Computed values

1. wolframite-type magnesium molybdate, (110) facet, top layer 2 O, then MgMo, from the bulk band edges: HSE06 surface ionization energy 9.08 eV
2. Ba2Sr2As2O (I4/mmm): HSE06 + SOC undoped electrical conductivity over relaxation time at 600 K 9.7e-05 ×10¹⁸ per Ω m s, undoped electrical conductivity over relaxation time at 900 K 0.0056 ×10¹⁸ per Ω m s